Computed values

Task: estimate the r2SCAN+rVV10, from the optical spectrum result for Y10Sn3Te3 [P-62m].
Answer: plasma frequency of the conduction electrons 2.24 eV

Task: estimate the r2SCAN, from the optical spectrum result for Zn$_{2}$Ga$_{4}$O$_{7}$F [R3m, rhombohedral].
Answer: plasma frequency of the conduction electrons 3.40 eV

Task: estimate the r2SCAN, from the optical spectrum result for barium platinate [Pm3̄m].
Answer: plasma frequency of the conduction electrons 4.86 eV

Task: estimate the PBEsol, from the optical spectrum result for Li$_{2}$Ca$_{6}$Sc$_{4}$O$_{11}$ [R-3m, rhombohedral] (wavelength: 555, thickness: 200).
Answer: plasma frequency of the conduction electrons 2.60 eV

Q: What does r2SCAN, from the optical spectrum give for HfNbN$_{2}$ [P4/mmm, tetragonal]?
A: The plasma frequency of the conduction electrons is 9.25 eV.

Q: What does r2SCAN, from the optical spectrum give for NdScTe$_{2}$ [R-3m, rhombohedral]?
A: The plasma frequency of the conduction electrons is 4.70 eV.

Q: What does PBEsol, from the optical spectrum give for Pt$_{5}$B$_{2}$ [C2/c, monoclinic] (wavelength: 633, thickness: 10)?
A: The plasma frequency of the conduction electrons is 5.00 eV.